crystal  symmetry  functional  result
AgMoO<sub>2</sub>(AsO<sub>4</sub>)  P2<sub>1</sub>2<sub>1</sub>2<sub>1</sub>, no. 19  r2SCAN  hole effective mass along [001] 10 m0; effective hole mass parallel to a 16 m0; m<sub>h</sub>* (∥ b) 23 m0
RbZnP  P-6m2, no. 187  r2SCAN+rVV10  basal-plane hole effective mass 0.31 m0; hole effective mass along [001] 12 m0
Ba<sub>3</sub>YIrO<sub>6</sub>  R-3c, no. 167  r2SCAN  basal-plane hole effective mass 6.2 m0; hole effective mass along [001] 6.7 m0
C6H4N4S  Pbcn  r2SCAN+rVV10  hole effective mass along [001] 1.8 m0; effective hole mass parallel to a 3.8 m0; m<sub>h</sub>* (∥ b) 37 m0
K<sub>2</sub>SnAs<sub>2</sub>Se<sub>6</sub>  P-3, no. 147  r2SCAN+rVV10  basal-plane hole effective mass 1.0 m0; hole effective mass along [001] 8.6 m0
CsGdTe2  P63/mmc  r2SCAN+rVV10  basal-plane hole effective mass 0.50 m0
Cs<sub>2</sub>SrAs<sub>2</sub>O<sub>6</sub>  R-3m, no. 166  r2SCAN  basal-plane hole effective mass 2.3 m0; hole effective mass along [001] 0.82 m0
PbReO4F  C2/m  r2SCAN+rVV10  hole effective mass m<sub>h</sub>* at 3° to the [101] axis 1.4 m0; m<sub>h</sub>* (∥ b) 2.0 m0; hole effective mass m<sub>h</sub>* at 13° to the [10−1] axis 2.2 m0
BiF<sub>4</sub>  I4/mmm, no. 139  r2SCAN+rVV10  basal-plane hole effective mass 1.2 m0
Cs3RbCd2Cl8  P-3m1  r2SCAN+rVV10  basal-plane hole effective mass 3.3 m0; hole effective mass along [001] 12 m0
CaPbGeO<sub>5</sub>  C2/c, no. 15  r2SCAN  hole effective mass at 20° from the a axis 1.0 m0; hole eff. mass (20° from ab-plane normal) 2.7 m0; m<sub>h</sub>* (∥ b) 19 m0
ErMn<sub>2</sub>O<sub>5</sub>  Pbam, no. 55  r2SCAN+U  hole effective mass along [001] 4.2 m0; effective hole mass parallel to a 4.5 m0